{"compound": "Ga5 La2 Pt4", "space_group": "Fmmm", "method": "DFT (r2SCAN)", "gallium 4s occupation number per atom": 1.1, "occupied Ga 4s band centre relative to EF [eV]": -7.06, "gallium 4p occupation number per atom": 2.1, "occupied Ga 4p band centre relative to EF [eV]": -3.60}
{"compound": "Ca1 Ga1 Ge1", "space_group": "Imm2", "method": "DFT (r2SCAN)", "gallium 4s occupation number per atom": 1.2, "occupied Ga 4s band centre relative to EF [eV]": -7.55, "gallium 4p occupation number per atom": 2.5, "occupied Ga 4p band centre relative to EF [eV]": -3.85, "germanium 4s occupation number per atom": 1.3, "occupied Ge 4s band centre relative to EF [eV]": -9.45}
{"compound": "Au2 La6 Pd1", "space_group": "P21/c", "method": "DFT (r2SCAN)", "lanthanum 5d occupation number per atom": 2.2, "occupied La 5d band centre relative to EF [eV]": -1.44, "lanthanum 4f occupation number per atom": 0.1, "occupied La 4f band centre relative to EF [eV]": -1.62, "palladium 4d occupation number per atom": 9.1, "occupied Pd 4d band centre relative to EF [eV]": -3.95}
{"compound": "La6 Ni2 Rh1", "space_group": "P21/c", "method": "DFT (r2SCAN)", "lanthanum 5d occupation number per atom": 2.2, "occupied La 5d band centre relative to EF [eV]": -1.56, "lanthanum 4f occupation number per atom": 0.2, "occupied La 4f band centre relative to EF [eV]": -1.60, "nickel 3d occupation number per atom": 8.8, "occupied Ni 3d band centre relative to EF [eV]": -1.99}
{"compound": "Cu5 Fe1 S4", "space_group": "Pm", "method": "DFT (r2SCAN)", "copper 3d occupation number per atom": 9.7, "occupied Cu 3d band centre relative to EF [eV]": -2.76, "iron 3d occupation number per atom": 6.3, "occupied Fe 3d band centre relative to EF [eV]": -4.37, "sulfur 3p occupation number per atom": 5.0, "occupied S 3p band centre relative to EF [eV]": -5.00}
{"compound": "Ru2 Si4 Zr3", "space_group": "C2/m", "method": "DFT (r2SCAN)", "zirconium 4d occupation number per atom": 3.1, "occupied Zr 4d band centre relative to EF [eV]": -2.58, "ruthenium 4d occupation number per atom": 7.5, "occupied Ru 4d band centre relative to EF [eV]": -3.04, "silicon 3p occupation number per atom": 2.8, "occupied Si 3p band centre relative to EF [eV]": -3.88}
{"compound": "C16H13FN2O6", "space_group": "P21", "method": "r2SCAN+rVV10", "nitrogen 2p occupation number per atom": 3.3, "nitrogen 2p band centre (filled states only, valence band top at zero) [eV]": -5.59, "fluorine 2p occupation number per atom": 5.2, "fluorine 2p band centre (filled states only, valence band top at zero) [eV]": -5.86}
{"compound": "Mg2AgSn", "space_group": "P21/m", "method": "DFT (r2SCAN)", "silver 4d occupation number per atom": 9.8, "occupied Ag 4d band centre relative to EF [eV]": -5.51, "tin 5s occupation number per atom": 1.7, "occupied Sn 5s band centre relative to EF [eV]": -7.60, "tin 5p occupation number per atom": 4.0, "occupied Sn 5p band centre relative to EF [eV]": -2.75}